{"compound": "monoclinic SrAsH", "space_group": "P2_1/m", "method": "rev-vdW-DF2", "unit-cell volume [Å³]": 133.7, "number of atoms in the cell": 6}